First-principles data

An isolated As impurity in Ti₃B₄ [Immm, No. 71] was studied in r2SCAN, where its As solution enthalpy equals -0.04 eV, its enthalpy of solution of As at saturation equals 2.44 eV and its lattice volume change per dissolved arsenic atom equals 9.7 Å^3.
ZrCaSe₃ [P2₁/m, No. 11] was studied in r2SCAN, where its mass density equals 4.34 g/cm³, its ΔE vs. competing phases equals 66 meV per atom and its cohesion energy equals 4.88 eV per atom.
Within r2SCAN+rVV10 with HSE06 band edges, tetragonal HfSiS(001) on top of rhombohedral Al₂O₃(011̄2) (remark: this method failed a lab check: a barrier's change between two metals on one substrate) is found to have a Schottky barrier Φ_n of 4.68 eV and a Schottky barrier Φ_p of 3.51 eV.
Within r2SCAN+rVV10 and r2SCAN, KN₃H₈ [C222₁, No. 20] is found to have a stiffness matrix element C44 of 9.8 GPa, a stiffness matrix element C55 of 12.3 GPa and a stiffness matrix element C66 of 9.6 GPa.
Within r2SCAN, Sc_Ga–Hᵢ in α-GaN is found to have a pair binding energy (energy cost of separating the pair) for (Sc_Ga–Hᵢ) (q = +1) formed from Sc_Ga (q = 0) + Hᵢ (q = +1) of 0.48 eV and a pair binding energy (energy cost of separating the pair) for (Sc_Ga–Hᵢ) (q = -1) formed from Sc_Ga (q = 0) + Hᵢ (q = -1) of 0.60 eV.
Within HSE06, GaZrSc₂ [Pmmm, No. 47] (remark: doubtful: it includes the strain energy of another functional's geometry) is found to have a ΔE_f of -0.2 eV per atom.
Sn₂Zr₈N₇ [P3̄m1, No. 164] was studied in r2SCAN+rVV10, where its mean atomic volume equals 14 Å³ per atom.
Within r2SCAN+rVV10, BiIn2Te4 [P4/nnc] is found to have a hole effective mass m_h* in the (001) plane of 0.37 m_e and a c-axis hole mass m_h,c of 2.6 m_e.
Within r2SCAN, Nb3Mo3AlSi [R3] is found to have a ΔE_f of -0.4 eV per atom.
Li₅PS [P4/mmm, No. 123] (+0.8% [001] uniaxial strain) was studied in PBEsol, where its mean atomic volume equals 14 Å³ per atom.
Within r2SCAN+rVV10, Bi₂Sr₂Se₅ [P3̄m1, No. 164] (at a temperature of 300 K) is found to have a lattice thermal conductivity along the a axis of 2.6 W/(m·K), a b-axis lattice thermal conductivity of 2.6 W/(m·K) and a κ_L,c of 0.75 W/(m·K).
Within r2SCAN, Gd2Cu(SO4)2(TeO3)2 [P-1] (remark: without LO-TO splitting) is found to have a highest phonon wavenumber at q = 0 (without LO–TO splitting) of 1187 cm-1.